Simulation summary

NiAs-type PtSn was studied in DFT-r2SCAN, where its unit cell volume (4 atoms) equals 81.16 Å³ and its volume per atom equals 20.29 Å³.